Formula & Space group & Method & D_calc [g/cm3] & E_hull (compound itself excluded from the hull) [meV/atom] & Cohesive energy E_c [eV atom⁻¹] \\
\hline
KNaPdF₄ & No. 47 & r2SCAN+rVV10 & 3.77 & 43 & 3.77 \\